Calculated properties

tetragonal Ge1 Hf1 Y1 in P4/nmm by r2SCAN+SOC => mean atomic volume 22.8 Å^3/atom
tetragonal Al1 La1 O4 Sr1 in I4mm, temp. 600 K by r²SCAN => phonon thermal conductivity along the a axis 5.1 W m⁻¹ K⁻¹, κ<sub>lat</sub> (b axis) 5.1 W m⁻¹ K⁻¹, phonon thermal conductivity parallel to c 3.9 W m⁻¹ K⁻¹
a-Se<sub>60</sub>Ge<sub>25</sub>Sb<sub>15</sub> by r2SCAN+rVV10 (remark: a learned potential made the glass) => average Born effective charge of Ge 2.44 e, average Born effective charge of Sb 2.65 e, average Born effective charge of Se -1.67 e
rhombohedral Na1 Sb2 Sn2 in R-3m by r2SCAN+rVV10 => real part of the dielectric constant at a wavelength of 633 nm 14, ε<sub>2</sub> at 633 nm 19
monoclinic O4 Pm1 Rb2 Tb1 in P2/m by HSE (remark: 4f levels left out) => calculated minimum direct band gap 4.93 eV
γ-AgI(100)/orthorhombic Ca<sub>2</sub>Si(100) heterojunction by r2SCAN+rVV10 with HSE06 band edges => valence band offset of AgI with respect to Ca<sub>2</sub>Si -1.18 eV, conduction band offset of AgI with respect to Ca<sub>2</sub>Si 0.42 eV
fluorite-type SrCl2 in Fm-3m by r²SCAN => lattice parameter a 6.993 Å, ρ 3.078 g/cc, average nearest-neighbor distance 3.028 Å, average nearest-neighbor distance around Cl (CN = 4) 3.028 Å; vs expt.: a = 7 Å (cubic), density = 3.052 g/cm³ (cubic, 298 K)
monoclinic Cd1 Cu2 S2 Se2 Si1 in C2 by r2SCAN with spin–orbit coupling (remark: The undoped crystal's own electrons and holes change the coefficient by 10 μV/K or more up to 10¹⁸ per cm³ at 900 K, and the second set's often at heavier doping and lower temperature too. Those values hang on the gap, and on giving electrons and holes the same relaxation time. r2SCAN usually makes a gap too narrow. HSE06 gives these bands a gap of 1.85 eV) => intrinsic charge-carrier density (n<sub>i</sub>, 600 K) 1.2e+15 cm⁻³, intrinsic charge-carrier density (n<sub>i</sub>, 900 K) 8.4e+16 cm⁻³
monoclinic Al2 As1 Ga2 N3 in Cm by r²SCAN => ρ 4.782 g/cc, average nearest-neighbor distance 1.993 Å, lattice parameter a 12.48 Å, cell parameter along the b axis 3.335 Å, unit-cell parameter c 5.823 Å, interaxial angle β in the conventional cell 117.2 deg
orthorhombic Ba4 Hf3 O12 Ti1 in Amm2 by r²SCAN => formation energy -3.59 eV per atom
hexagonal Cd1 Ce1 Pt1 in P-62m by r²SCAN => volume dependence of the magnetic moment, ∂ln m/∂ln V 0.92, inverse volume compressibility 85.9 GPa
triclinic C<sub>26</sub>H<sub>16</sub> in P-1, P = 1 GPa by r2SCAN+D3(BJ) (remark: without LO-TO splitting) => highest optical phonon frequency at Γ 3201 cm^-1
tetragonal Al4 C1 N2 O1 in I-42m by r²SCAN => frequency of the highest phonon mode 945 cm^-1, highest Γ-point LO phonon wavenumber 945 cm^-1, DOS-weighted average phonon frequency ω<sub>av</sub> 504 cm^-1, Debye temp. (from avg. phonon frequency) 967 K, largest phonon band gap 42 cm^-1, zero-point energy 93.8 meV atom⁻¹
tetragonal O12 Pb4 Ti1 Zr3 in I4mm by r²SCAN => effective mass of conduction electrons within the a–b plane 0.39 mₑ, electron effective mass along c 0.28 mₑ
TiPdTe4 in Cm by r2SCAN+rVV10 => mean atomic volume 26.7 Å^3/atom
orthorhombic Co5 Fe3 in Cmmm by r²SCAN => net magnetic moment μ 2.28 Bohr magnetons per atom
cubic Al1 Pd24 Y8 in Pm-3m by r²SCAN => C<sub>11</sub> 203 GPa, C<sub>12</sub> 106 GPa, C<sub>44</sub> 51.7 GPa
cubic double perovskite Ba<sub>2</sub>YbTaO<sub>6</sub> by r²SCAN => ρ 8.12 g/cc, energy above the convex hull of competing phases -91 meV atom⁻¹, E<sub>coh</sub> 6.49 eV per atom
tetragonal Ga5 Ir1 Sc1 in P4/mmm by r²SCAN => bare intraband plasma frequency ħω_p 5.04 eV, lowest bare plasma energy over all polarisations 4.30 eV, lowest volume plasmon energy E<sub>p</sub> 15.12 eV, solar absorptance of an opaque sample 41 %, T<sub>lum</sub> (film thickness 10 nm) 22 %, spectral extent of optical hyperbolicity 0.00 eV
tetragonal Br1 Cd2 Cl1 Cs2 F4 in I4mm by GGA-PBEsol => lowest zone-centre optic mode frequency (negative when imaginary) 48.02 cm^-1, average ε<sub>∞</sub> 2.697, polarization-averaged long-wavelength refractive index 1.642, double refraction (n<sub>e</sub> − n<sub>o</sub>) 0.054
Ti2Ni2InSb in I-42d by r²SCAN => largest thickness-shear coupling k² 3.0 %, maximum e<sub>31</sub>,f of a clamped film 0.88 C/m2, maximum energy harvesting figure of merit 2.8 GPa
trigonal Br1 Rh1 S1 in P3m1 by DFT-LDA => mean atomic volume 19.4 Å^3/atom
tetragonal Pd2 Sc3 Zr1 in P4/mmm by r²SCAN => C<sub>11</sub> 153 GPa, C<sub>12</sub> 72.7 GPa, C<sub>13</sub> 75.4 GPa, C<sub>33</sub> 113 GPa, C<sub>44</sub> 45.9 GPa, C<sub>66</sub> 35.6 GPa
WRh3Pt in P-1 by r²SCAN => volume-normalized absorption cross section of a small nanosphere in water (400–700 nm) 7.6 μm²/μm³, volume-normalized absorption cross section of a small nanosphere in water (700–1350 nm) 2.4 μm²/μm³